Calculated properties

Q: What does MACE-MPA-0+D3(BJ) (machine-learned potential) give for ordered Hg0.6Zn0.4S (space group R3m)?
A: The unit cell volume (hexagonal axes, 30 atoms) is 698.2 Å³.

Task: estimate the PET-OMAD-S (machine-learned potential) result for intermetallic LaAuAlGa5 (space group P4mm).
Answer: unit cell volume 156.3 Å³ and number of formula units Z 1

Task: estimate the HISS result for the zirconium magnesium silicide ZrMgSi (space group P-6m2).
Answer: unit cell volume (3 atoms) 54.62 Å³

Q: What does PBEsol give for the indium aluminum gallium nitride InAl3Ga2N6 (space group Cm)?
A: The unit cell volume is 275.5 Å³ and the number of atoms in the cell is 24.

Q: What does PBEsol give for In2NAs (space group P3m1)?
A: The unit cell volume is 84.72 Å³ and the number of formula units Z is 1.

Q: What does CHGNet 0.3.0 (machine-learned potential) give for anti-NiAs-type niobium nitride?
A: The unit cell volume (Z = 2) is 43.43 Å³.

Q: What does revTPSS give for Fe3P (space group I-4)?
A: The unit cell volume (Z = 8) is 344.3 Å³.

Q: What does r2SCAN+U give for lithium nickel oxide (LiNiO2) (space group I4_1/amd)?
A: The unit cell volume (Z = 8) is 266.9 Å³.

Task: estimate the vdW-DF3-opt2 result for InGeSe3 (space group P-31m).
Answer: unit cell volume (Z = 2) 256.0 Å³

Q: What does PBE give for ordered HgS0.5Te0.5 (space group P4/mmm)?
A: The unit cell volume is 102.2 Å³ and the number of atoms in the cell is 4.

Q: What does GFN1-xTB (tight binding) give for WSSe (space group P-6m2)?
A: The unit cell volume (Z = 4) is 214.0 Å³.

Q: What does r2SCAN+rVV10 give for cubic K2Sn2O3?
A: The unit cell volume is 567.3 Å³ and the number of atoms in the cell is 28.

Q: What does PET-OMat-S (machine-learned potential) give for AlIn3N2PAs (space group Cm)?
A: The unit cell volume is 321.9 Å³, the number of formula units Z is 2 and the volume per atom is 20.12 Å³.

Q: What does PET-OMat-S (machine-learned potential) give for Ti4WZn3 (space group P4/mmm)?
A: The unit cell volume is 126.7 Å³, the number of atoms in the cell is 8 and the volume per atom is 15.83 Å³.

Task: estimate the LDA result for the thallium nickel sulfide TlNiS (space group I4_1/a).
Answer: unit cell volume 850.1 Å³ and number of formula units Z 16

Task: estimate the r2SCAN result for the tantalum niobium oxide TaNbO5 (space group C2/m).
Answer: unit cell volume 387.6 Å³ and number of formula units Z 4

Q: What does PBEsol give for intermetallic TiTa (space group P-3m1)?
A: The unit cell volume is 69.49 Å³ and the number of atoms in the cell is 4.

Task: estimate the r2SCAN+rVV10 result for the bismuth tantalum sulfide BiTa2S7 (space group P2_1/m).
Answer: unit cell volume (Z = 2) 441.4 Å³

Q: What does PBE give for Ta2NbVO10 (space group Pm)?
A: The unit cell volume (14 atoms) is 192.5 Å³.

Q: What does r2SCAN+D3(BJ) give for MoVS2Se2 (space group P3m1)?
A: The unit cell volume (6 atoms) is 113.7 Å³ and the volume per atom is 18.94 Å³.

Task: estimate the LDA result for intermetallic PtNiCuAl3 (space group P4mm).
Answer: unit cell volume (Z = 1) 76.26 Å³

Q: What does r2SCAN give for Fe3Sn2Pb (space group P-6m2)?
A: The unit cell volume (6 atoms) is 114.9 Å³ and the volume per atom is 19.15 Å³.

Q: What does PBEsol give for intermetallic MnFe2Co3 (space group Cmmm)?
A: The unit cell volume (Z = 2) is 130.7 Å³.

Task: estimate the r2SCANh result for Ba2N2(CN2) (space group P2/c).
Answer: unit cell volume 272.9 Å³ and number of formula units Z 2